Within HSE06+SOC, CB electrons in SrAgTeF (P4/nmm) is found to have a Seebeck coefficient at 600 K (doping 1e+18 per cm³) of -408 μV/K, a Seebeck coefficient at 600 K (doping 1e+19 per cm³) of -218 μV/K and a Seebeck coefficient at 600 K (doping 1e+20 per cm³) of -74 μV/K.

Ca$_{2}$AgSn$_{5}$ (I$\bar{4}$2m) was studied in DFT (r2SCAN), where its field gradient Vzz (Ca) equals -0.56 ×10²¹ V/m², its field gradient's asymmetry (Ca) equals 0.70, its quadrupole coupling size (Ca) equals 0.551 MHz, its highest NQR line (Ca) equals 0.112 MHz, its field gradient Vzz (Ag) equals -4.00 ×10²¹ V/m² and its field gradient's asymmetry (Ag) equals 0.00.

HfCoNiAl (F$\bar{4}$3m) was studied in DFT (r2SCAN), where its plasma frequency equals 3.49 eV, its rms Fermi velocity equals 5.76 ×10⁵ m/s, its resistivity times mean free path equals 25.0 ×10⁻¹⁶ Ω m² and its spin polarisation of current equals 99 %.

beta-Li$_{3}$TaO$_{4}$ was studied in DFT (r2SCAN), where its isochoric specific heat at 298 K equals 0.563 J/(g K).

Within DFT (r2SCAN), the PrNiGa (211) surface (Pnma) (nonmagnetic calculation) is found to have a surface energy of 1.1 J/m2.

NaLiY2F8 (Cmcm) was studied in DFT (r2SCAN), where its strongest infrared line equals 351 cm-1, its strongest infrared line's intensity equals 347 km/mol, its total infrared intensity equals 3448 km/mol and its highest polar longitudinal frequency equals 585 cm-1.

Ge$_{2}$SeS (Pmc2$_{1}$) was studied in DFT (r2SCAN), where its mean electronic permittivity equals 11.80, its mean static permittivity equals 19.2, its mean polar phonon equals 29 meV and its mean phonon equals 20 meV.

KRb₂ScCl₆ (R3̄) was studied in hybrid DFT (HSE06), where its formation energy equals -2.2 eV/atom.